| compound | space group | method | V/N [A^3/atom] |
|---|---|---|---|
| ScHf2Pt3 | P4/mmm | r2SCAN+SOC | 18.2 |